Simulation summary

Calculations on WSeF2 (Cmme, #67) with r2SCAN+U+rVV10 yield a calculated electronic band gap of 1.38 eV.
Calculations on Sr3AgO4 (P4/mmm, #123) with HSE06 yield a calculated electronic band gap of 0.00 eV.
As measured, unstrained PbO (massicot (β), Pbcm) has a band gap of 2.8 eV (approximate value). With LDA, we obtain for orthorhombic plumbous oxide (-0.5% biaxial strain in the (100) plane) a calculated electronic band gap of 1.89 eV.
With vdW-DF-cx, we obtain for orthorhombic BaI2 (Pnma) a calculated electronic band gap of 3.18 eV.